Crystal  Symmetry  Method  Result
Sr2HfZrO6  P4/mmm  SevenNet-0 (machine-learned potential)  volume of the conventional unit cell (10 atoms) 145.0 Å³
Ni2Pd3Au  Cmmm  GGA-PBEsol  volume of the conventional unit cell 164.5 Å³; number of atoms in the cell 12; volume per atom 13.71 Å³
MgCaAuAg  F-43m  PET-OMat-S (machine-learned potential)  volume of the conventional unit cell (16 atoms) 347.5 Å³
Cd2SrS3  Immm  PET-MAD-S 1.6 (machine-learned potential)  volume of the conventional unit cell (12 atoms) 271.4 Å³